Calculated properties

- Ca2CrO6Rh (space group P21/c, #14): DFT-HSE06 magnitude of the largest Cr magnetic moment within atomic spheres 1.79 Bohr magnetons, magnitude of the largest Rh magnetic moment within atomic spheres 0.53 Bohr magnetons
- Ni6RhV2 (space group C2/m, #12): DFT-r2SCAN E_form -0.19 eV per atom
- PbPd7 (space group I4/mmm, #139): DFT-PBEsol E_form -0.14 eV per atom
- GeSc6Te5 (space group C2/m, #12): r2SCAN+rVV10 degree of elongation of the equilibrium particle shape 1.02, Wulff shape flatness 1.007, percentage area of the main crystallographic form in the equilibrium habit 60 %, weighted surface energy of the Wulff shape 0.65 J m-2, formation energy at a particle size of 5 nm -1.168 eV per atom, ECS sphericity 0.83
- As2Ca3InN (space group Immm, #71): DFT-r2SCAN real part of the dielectric constant at a wavelength of 633 nm 11, imaginary part of the dielectric constant at a wavelength of 633 nm 3.6
- Ca3Au2Al3 (space group Pnma): DFT-r2SCAN average Bader volume of Ca 15.0 Å3, average Bader volume of Au 39.1 Å3, average Bader volume of Al 21.2 Å3
- AgAuSe4 (space group P2/c, #13): DFT-r2SCAN mean Ag on-site force constant 44 N/m, mean Au on-site force constant 182 N/m, mean Se on-site force constant 121 N/m
- CuNiPt2 (space group P4/mmm, #123): DFT-r2SCAN G-modulus 79.9 GPa, E-modulus 214 GPa, Poisson coefficient 0.34, ρ_calc 16 g/cm3, bulk modulus −V(∂P/∂V) 223 GPa, universal elastic anisotropy (AU) 0.90
- K2O6PuSr2 (space group C2/m, #12): DFT-r2SCAN calculated Eg^dir 0.93 eV, calculated band gap with SOC 0.82 eV
- AgAu4Ge3La2 (space group P-4m2, #115): DFT-r2SCAN electron occupation of the 5d subshell per lanthanum atom 2.1, occupied La 5d band center relative to the Fermi level -2.68 eV, electron occupation of the 4f subshell per lanthanum atom 0.2, occupied La 4f band center relative to the Fermi level -1.97 eV, electron occupation of the 4d subshell per silver atom 9.8, occupied Ag 4d band center relative to the Fermi level -4.90 eV
- K2NaMoO4 (space group I-4): r2SCAN+U volume 17.4 Å3/atom
- Ge3Li2Tm3 (space group Cmcm, #63): DFT-r2SCAN avg. Bader charge (Li) 0.83 e, avg. Bader charge (Tm) 1.41 e, avg. Bader charge (Ge) -1.96 e